compound & space group & system & theory & remark & result \\
\hline
BaZn3Sn4O12 & Im-3 & O vacancy & DD-RSH-CAM & further charges may be stable & (+2/+1) charge transition level above the VBM 3.58 eV; (+2/+1) charge transition level below the CBM 0.52 eV; (+1/0) charge transition level above the VBM 3.59 eV; (+1/0) charge transition level below the CBM 0.51 eV \\
Ruddlesden-Popper Ba$_{2}$ZrO$_{4}$ & - & Zr on the Ba site & hybrid DFT (HSE06) & further charges may be stable & (+2/+1) charge transition level above the VBM 4.21 eV; (+2/+1) charge transition level below the CBM 0.39 eV; (+1/0) charge transition level above the VBM 4.46 eV; (+1/0) charge transition level below the CBM 0.14 eV \\
scheelite-type SrWO$_{4}$ & - & Sr on the W site & r2SCAN with HSE06 band edges & - & (0/-1) charge transition level above the VBM 2.14 eV; (0/-1) charge transition level below the CBM 3.91 eV; (-3/-4) charge transition level above the VBM 3.31 eV; (-3/-4) charge transition level below the CBM 2.74 eV \\
BaRh2Si9 & C2/c & interstitial H & DD-RSH-CAM & - & (+1/0) charge transition level above the VBM 0.17 eV; (+1/0) charge transition level below the CBM 0.00 eV \\